MACE-MPA-0 (machine-learned potential) predicts that Sc3Pd2Ag (space group P4/mmm) has a volume of the unit cell of 113.6 Å³, a number of atoms in the cell of 6 and a volume per atom of 18.93 Å³.
rVV10 predicts that 6H-PbI2 (space group P3m1) has a volume of the unit cell of 384.9 Å³ and a number of formula units Z of 3.
AM05 gives calcium dicarbide (space group I4/mmm) a volume of the unit cell of 93.98 Å³ and a number of formula units Z of 2.
r2SCAN+D4 gives LiYP2Se6 (space group P-31c) a volume of the unit cell (Z = 2) of 510.6 Å³.
PET-MAD-S 1.6 (machine-learned potential) predicts that NaSnAs (space group P3m1) has a volume of the unit cell (3 atoms) of 81.50 Å³.
DFT-PBEsol predicts that Mg2Sn4S5Se (space group Pmm2) has a volume of the unit cell of 269.1 Å³ and a number of formula units Z of 1.
DFT-r2SCAN gives LiMnPdF6 (space group P4_2nm) a volume of the unit cell of 217.3 Å³ and a number of formula units Z of 2.
HSE12 gives Nb2PbC (space group P63/mmc) a volume of the unit cell (Z = 2) of 129.6 Å³ and a volume per atom of 16.21 Å³.
DFT-r2SCAN gives AgAl(SeO3)2 (space group Pna21) a volume of the unit cell (Z = 4) of 531.2 Å³.
r2SCAN+U gives MgTi2(PO4)3 (space group R-3c) a volume of the unit cell (hexagonal axes, 108 atoms) of 1313 Å³.
DFT-r2SCAN predicts that ZrTaN (space group P4/nmm) has a volume of the unit cell of 86.76 Å³, a number of formula units Z of 2 and a volume per atom of 14.46 Å³.
DFT-r2SCAN predicts that ZnBeSi2N4 (space group I-4) has a volume of the unit cell (Z = 2) of 148.5 Å³.